DFT results

Crystal & Space group & Theory & Atomic volume [A^3/atom] \\
\hline
Ni4Sn3P9 & R3 & r2SCAN meta-GGA & 17 \\